DFT results

1. monoclinic TiSe3 (titanium triselenide) (No. 11): r2SCAN+D3(BJ) cell volume (Z = 2) 172.4 Å³
2. tetragonal CuNa2CsS2 (No. 139): PBEsol volume of the unit cell 327.9 Å³, number of atoms in the cell 12
3. monoclinic Hf2GeSiO8 (No. 12): MACE-MPA-0 (machine-learned potential) cell volume (24 atoms) 256.1 Å³
4. orthorhombic Mn2GeB (No. 31): PBEsol unit-cell volume 86.22 Å³, number of formula units Z 2
5. Ti3Pt5 (P4/mmm): HSE06 volume of the unit cell (8 atoms) 123.8 Å³
6. rhombohedral Ga4InN2As3 (No. 160): PBEsol cell volume V (hexagonal axes) 564.9 Å³, number of formula units Z 3
7. Er2RhGa3 (Cm): r2SCAN+rVV10 volume of the conventional unit cell (12 atoms) 226.0 Å³
8. TaNb3As2P2 (C2): r2SCAN unit cell volume (16 atoms) 267.2 Å³, volume per atom 16.70 Å³
9. rhombohedral In2YKI6 (No. 146): HSE06 unit-cell volume (hexagonal axes) 1437 Å³, number of formula units Z 3
10. tetragonal BeFeMgH6 (No. 85): r2SCAN unit cell volume 116.6 Å³, number of formula units Z 2
11. tetragonal Na4Rb2Cs2SeS3 (No. 107): HSE06 volume of the conventional unit cell 723.1 Å³, number of formula units Z 2
12. monoclinic TaHfAgSrO6 (No. 4): r2SCAN unit-cell volume (Z = 2) 257.4 Å³
13. cubic WNb (No. 227): rMS-RPBEl cell volume 265.9 Å³, number of atoms in the cell 16, volume per atom 16.62 Å³
14. Ba2Ga3Si (Amm2): r2SCAN+SOC conventional cell volume 333.9 Å³, number of atoms in the cell 12
15. triclinic C10H12O8 (No. 2): HSE06+D3 volume of the unit cell (30 atoms) 288.0 Å³
16. orthorhombic Cu2Li4S3 (No. 69): r2SCAN+rVV10 conventional cell volume 576.7 Å³, number of atoms in the cell 36, volume per atom 16.02 Å³
17. stannite-type copper cadmium tin selenide: HSEsol unit cell volume 382.6 Å³, number of atoms in the cell 16
18. tetragonal Mg4RbPAs2 (No. 123): PET-MAD-S 1.6+D3(BJ) (machine-learned potential) cell volume (8 atoms) 197.3 Å³
19. cubic Zn4Ir4Sr3 (No. 217): PBEsol cell volume V (Z = 2) 460.5 Å³, volume per atom 20.93 Å³
20. monoclinic Nb2Zr3N5 (No. 12): PET-OMat-S (machine-learned potential) conventional cell volume (20 atoms) 233.8 Å³
21. orthorhombic ErLaO3 (No. 62): HSE06 volume of the conventional unit cell 297.4 Å³, number of formula units Z 4, volume per atom 14.87 Å³
22. tetragonal KCsF2 (No. 123): PET-MAD-S 1.6 (machine-learned potential) conventional cell volume 94.63 Å³, number of formula units Z 1
23. SrCdAsI (R-3m): rVV10 unit cell volume (hexagonal axes) 794.0 Å³, number of atoms in the cell 24
24. monoclinic MnSr4O5 (No. 11): r2SCAN unit cell volume 325.6 Å³, number of formula units Z 2, volume per atom 16.28 Å³